DFT results

Crystal  Space group  Theory  Compression modulus [GPa]
orthorhombic Ti3Pd4Si4  Immm, no. 71  PET-OMat-S (machine-learned potential)  157